Computed values

According to rev-vdW-DF2, Tb2OI2 [R-3m] (remark: 4f levels left out) has a calculated band gap of a free layer of 0.00 eV.